Task: estimate the MACE-MPA-0 (machine-learned potential) result for Au2Ni (Cmmm) (atomic ordering with Amm2 symmetry).
Answer: formation energy from the elements 0.11 eV/atom

Q: What does r²SCAN give for Mo3Nb4Ti2 (P-3m1)?
A: The Ti 3d partial density of states at the Fermi level per eV per Ti atom is 1.68, the Nb 4d partial density of states at the Fermi level per eV per Nb atom is 1.03 and the Mo 4d partial density of states at the Fermi level per eV per Mo atom is 0.63.